{"compound": "SrIn2O4", "space_group": "C2", "method": "r2SCAN", "volume of the unit cell [Å³]": 430.4, "number of atoms in the cell": 28}
{"compound": "TaHfSrNaO₆", "space_group": "Pc", "method": "r2SCAN", "unit-cell volume (20 atoms) [Å³]": 256.2}